Simulation summary

CeCoOSe2 [C2/m] by r²SCAN => cell volume 350.6 Å³, number of formula units Z 4
TiSiSb [P4/nmm] by r²SCAN => unit-cell volume (Z = 2) 107.6 Å³
HfNbSe4 [P-4m2, tetragonal] by MACE-MPA-0 (machine-learned potential) => unit cell volume (6 atoms) 137.1 Å³
Bi2SSeTe [Pm, monoclinic] by PET-OMat-S+D3(BJ) (machine-learned potential) => unit cell volume 291.9 Å³, number of atoms in the cell 10
Rb2TeO4 [C2/m] by r²SCAN => cell volume (28 atoms) 585.2 Å³
Y2WO3(SeO3)3 [P-1] by r²SCAN => cell volume V 474.1 Å³, number of formula units Z 2
NiIr2Cu21 [P2/m, monoclinic] by r²SCAN => unit-cell volume (24 atoms) 280.7 Å³, volume per atom 11.69 Å³
LaFe2Si2 [I4/mmm, tetragonal] by PET-OMat-S (machine-learned potential) => cell volume V 163.2 Å³, number of formula units Z 2
EuInBS4 [Cc, monoclinic] by r2SCAN+rVV10 => cell volume (Z = 4) 618.5 Å³, volume per atom 22.09 Å³
LaAgGa2Al4 [P4/mmm] by r²SCAN => conventional cell volume (8 atoms) 156.8 Å³
Ti3PdSi4 [Pm, monoclinic] by MACE-MPA-0 (machine-learned potential) => unit-cell volume 118.1 Å³, number of formula units Z 1, volume per atom 14.76 Å³
SrAu5 [P6/mmm] by vdW-DF2 => conventional cell volume 147.3 Å³, number of atoms in the cell 6